First-principles data

Task: estimate the MS1 result for Sr₂Mg₂SeS₃ [Pmm2].
Answer: hole mass (harmonic mean over directions) 0.638 m_e

Q: What does optPBE-vdW give for the rubidium lithium calcium telluride RbLiCaTe₂ [I4̄m2]?
A: The hole mass (harmonic mean over directions) is 1.105 m_e.